Calculated properties

I4/mmm Mn2Au (110) on a P6_3/mmc Co (10-10) substrate was studied in r²SCAN+rVV10, where its interface separation energy equals 3.46 J m-2, its shortest interfacial contact distance equals 2.50 angstrom and its Φ(film) − Φ(substrate) equals -0.129 eV.

Within r²SCAN+rVV10, F-43m SiC(110) on C2/c Ta2O5(100) is found to have an interface separation energy of 1.94 J m-2, a shortest interfacial contact distance of 1.43 angstrom and an interface dipole (ID) of -0.13 eV.

Within r²SCAN+rVV10, Pm-3m LaZn (110) on a P-4m2 Si3Ge (112) [diamond structure (110)] substrate (remark: this method failed a lab check: work of separation) is found to have an interface separation energy of 2.70 J m-2.

Within r²SCAN+rVV10, P63/mmc Ti2GaC(0001) on P-31m CaSb2O6(10-11) (remark: this method failed a lab check: work of separation) is found to have an interface separation energy of 5.11 J m-2.